At the BEEF-vdW level, In2Ga2BAs5 (space group #44) (ordering with Imm2 symmetry, 20% of pairs unlike) (remark: doubtful: it includes the strain energy of another functional's geometry) shows a ΔE vs. I-4m2 order of -4.103 meV/atom.